Computed values

At the MACE-MPA-0+D3(BJ) (machine-learned potential) level, Cs2ScCoBr6 (space group P-3m1) shows a cell volume V of 319.6 Å³ and a number of formula units Z of 1.
According to PET-OMat-S (machine-learned potential), Al5Cu2Ni2Co (space group P4mm, #99) has a cell volume V of 124.0 Å³, a number of formula units Z of 1 and a volume per atom of 12.40 Å³.
According to LDA, GaY2CdO (space group P4/mmm, #123) has a cell volume V (5 atoms) of 95.84 Å³.
At the r2SCAN+D3(BJ) level, TaS2H (space group R3m, #160) shows a cell volume V (hexagonal axes) of 180.2 Å³, a number of formula units Z of 3 and a volume per atom of 15.02 Å³.
According to HSE06, Mg2SnO4 (space group Cmc21) has a cell volume V (28 atoms) of 298.3 Å³.
At the r2SCAN+rVV10 level, Sr4Ba2As3F2 (space group I4/mmm, #139) shows a cell volume V (22 atoms) of 619.7 Å³ and a volume per atom of 28.17 Å³.
At the PBE level, ZrLu3Te4 (space group Pm-3m, #221) shows a cell volume V (8 atoms) of 217.0 Å³.
At the WC level, Re2V (space group Fd-3m, #227) shows a cell volume V of 370.2 Å³ and a number of formula units Z of 8.